| crystal | space group | case | method | remark | result |
|---|---|---|---|---|---|
| BaH₂SiP₄O₁₄ | P1̄, No. 2 | at 300 K | r2SCAN meta-GGA | - | a-axis lattice thermal conductivity of a single 100 nm grain 3.2 W m⁻¹ K⁻¹; intragrain lattice thermal conductivity along b for a grain size of 100 nm 2.5 W m⁻¹ K⁻¹; intragrain lattice thermal conductivity along c for a grain size of 100 nm 1.2 W m⁻¹ K⁻¹ |
| β-TaON | P21/c | Ti on Ta's site, in the growth that favours it most | r2SCAN with HSE06 band edges | - | formation energy at the VBM for charge state +3 -0.32 eV; formation energy at the VBM for charge state +2 0.38 eV; formation energy at the VBM for charge state 0 2.52 eV; formation energy at the VBM for charge state -1 3.16 eV |
| TlBa₂FeO₅ | Cmc2₁, No. 36 | - | r2SCAN+U shifted to the HSE06 gap | - | computed absorption edge offset above Eg 0.27 eV; direct absorption onset at α = 10 μm⁻¹ 3.57 eV; direct absorption coefficient at 589 nm 0.00 per μm; theoretical maximum power conversion efficiency of a 0.5 μm thick solar cell from direct absorption 5.4 % |
| ScAlN2 | Cmmm | - | DFT (PBEsol) | without LO-TO splitting | highest optical phonon frequency at Γ 673 cm^-1 |
| BaHI₃O₉ | P2₁/c, No. 14 | substitutional potassium impurity at the barium site (K(Ba)), in equilibrium with the phases into which the crystal would decompose | r2SCAN with HSE06 band edges | - | formation energy at the VBM for charge state 0 1.05 eV; formation energy at the VBM for charge state -1 2.18 eV |
| Sr₄AlBi₄ | P4₂/nmc, No. 137 | - | r2SCAN+rVV10 | - | V/N 36.4 Å³ per atom |
| Sr₄BiTeSBr | I4̄m2, No. 119 | - | rev-vdW-DF2 | - | V/N 34.9 Å³ per atom |
| Zr₃Mn₂Al | P4/mmm, No. 123 | - | r2SCAN meta-GGA | - | lightness in the CIE L*a*b* color space 81; a* value -1; CIE b* 8; colour coordinate C* (CIELAB) 8 |
| HfCu₈Au₃ | R3m, No. 160 | - | r2SCAN meta-GGA | - | EFG asymmetry (Hf) 0.00 |
| BaSiAs₂ | I4̄2d, No. 122 | (110) slab | r2SCAN+rVV10 | - | surface formation energy 0.61 J/m^2 |
| RaPt | P6₃/mmc, No. 194 | - | r2SCAN meta-GGA | - | crystal density 10.76 g/cm^3; cohesive energy Ec 4.32 eV/atom; total DOS at the Fermi energy 0.215 per eV per atom |
| Li3AlN2 | Ia-3 | at 600 K | r2SCAN meta-GGA | - | 100 × F_cubic/F_harmonic at classical thermal displacements 22; four-phonon share of heat-carrying phonon scattering in per cent 7; wave-like tunneling share of κL in percent 30 |